Simulation summary

At the r2SCAN meta-GGA level, thallium oxychloride (TlOCl) [#166] shows a theoretical smallest direct gap of 1.34 eV.

According to r2SCAN meta-GGA, CaMnCdP2 [P3m1] has a volume per atom of 21.2 A^3/atom.

According to PBE+D3(BJ), LiCuSb [P63mc] has a volume per atom of 17.4 A^3/atom.

At the r2SCAN+rVV10 level, a (010) slab of In3AlGaP5 [#8] (film thickness 8.1 Å) shows a surface electron affinity of 4.04 eV.

At the BEEF-vdW against the same mixture level, Li2BaCdAs2 [P3m1] (compare: mixture) shows a reaction energy for formation from competing phases with the BEEF-vdW functional of -3 meV/atom.

At the r2SCAN meta-GGA level, Sr4Ga3Al3O13 [#218] shows a formation energy from the elements of -2.85 eV atom⁻¹.

According to r2SCAN+rVV10, Ag2TcI6 [#148] has a magnetization M of 0.00 μB per atom.

At the GGA-PBEsol level, magnesium sulphate (MgSO4) [#82] shows a frequency of the lowest Γ-point optical mode (negative values denote imaginary frequencies) of 81.22 cm-1.